Calculated properties

r2SCAN+SOC predicts that hole carriers in Ga2Te2Se (Cc) has a highest power factor over relaxation time (with a coefficient of at least 100 microvolt per K, 300 K) of 3.6 ×10¹⁰ W/(m K² s). r²SCAN predicts that amorphous Sn77In23 oxide (remark: a learned potential made the glass) has a static dielectric constant of 14.652. r²SCAN predicts that LaAgMgCd4 (P4/mmm) has a density of 6.809 g/cm³, a mean distance to the nearest neighbour of 2.984 Å, a lattice constant a of 4.911 Å, a lattice constant c of 7.289 Å and a mean distance from the Cd site to its 11 nearest neighbours of 3.244 Å. r²SCAN predicts that Cu4Ni20Ta4NaTe4 (P4/mmm) has a formation energy of -0.25 eV per atom.